Simulation summary

r2SCAN predicts that Co2O(PO4) in P4122 has a total spin moment of 0.00 μB per formula unit.
PBEsol predicts that Sc₃Nb₄C₃N₄ in R3̄m, #166 has a magnetic moment of 0.00 μB per formula unit.
r2SCAN gives CaIrIn2 in Pnma a net moment of 0.00 μB/formula unit.
r2SCAN predicts that Ti₃Co₄Ge₂Si₂ in Immm, #71 has a net moment of 0.00 μB per formula unit.